Computed values

Q: What does r²SCAN+rVV10 give for Ba2La3S6 (C2/m)?
A: The mean Bader charge (Ba) is 1.42 e, the mean Bader charge (La) is 1.85 e and the mean Bader charge (S) is -1.40 e.

Q: What does DFT (r2SCAN) give for Rh2Pt2Cu (C2/m)?
A: The bulk modulus is 253 GPa.

Q: What does DFT (r2SCAN) give for Tc3Co4Si(110) surface (I4/mmm)?
A: The surface energy is 2.7 J/m².

Q: What does hybrid DFT (HSE06) give for SrGaAlS4 (P4/nbm)?
A: The theoretical band gap is 3.7 eV.